At the DFT-PBE level, InGa2BAs4 [P3m1] shows a conventional cell volume of 182.6 Å³ and a number of formula units Z of 1.

According to DFT (r2SCAN), Mg4In5Sn intermetallic [P4/mmm] has a conventional cell volume (10 atoms) of 235.6 Å³.

At the DFT (r2SCAN) level, Sc3Zn4Ge4 [C2/m] shows a conventional cell volume (Z = 2) of 382.6 Å³.

At the r²SCAN+SOC level, Ga2B4As3Sb3 [P3m1] shows a conventional cell volume (Z = 1) of 226.4 Å³.

According to vdW-DF-cx, ScInS2 [P63/mmc] has a conventional cell volume (8 atoms) of 173.8 Å³.

According to DFT (r2SCAN), the palladium gold tin antimonide PdAuSnSb [P3m1] has a conventional cell volume (4 atoms) of 87.08 Å³.

According to DFT (r2SCAN), LaPdAl3 [Pnma] has a conventional cell volume (Z = 4) of 403.8 Å³ and a volume per atom of 20.19 Å³.

At the SevenNet-l3i5 (machine-learned potential) level, ReWMo2O12 [I4mm] shows a conventional cell volume (32 atoms) of 458.8 Å³ and a volume per atom of 14.34 Å³.

At the CAM-B3LYP level, the strontium tin sulfide Sr3SnS [Pm-3m] shows a conventional cell volume of 179.5 Å³ and a number of formula units Z of 1.

According to r²SCAN+rVV10, the rubidium silver gold iodide Rb2AgAuI6 [P21] has a conventional cell volume of 776.0 Å³ and a number of formula units Z of 2.

According to rev-vdW-DF2, the cobalt telluride Co2Te [Cmcm] has a conventional cell volume (Z = 4) of 207.9 Å³.

According to DFT-PBE, Nb2CrB2 [P4/mbm] has a conventional cell volume (Z = 2) of 114.9 Å³ and a volume per atom of 11.49 Å³.

At the r²SCAN+D3(BJ) level, Ge2SnS3Se3 [P3m1] shows a conventional cell volume (Z = 1) of 201.8 Å³.

At the DFT (LDA) level, Sn6S5Se [P-3m1] shows a conventional cell volume (Z = 1) of 281.7 Å³ and a volume per atom of 23.47 Å³.

At the PET-OMAD-S+D3(BJ) (machine-learned potential) level, GeSi2C3 [P3m1] shows a conventional cell volume (Z = 1) of 63.95 Å³.

At the DFT-PBEsol level, K2NiF4-type Ba2ZrO4 shows a conventional cell volume (Z = 2) of 233.7 Å³ and a volume per atom of 16.69 Å³.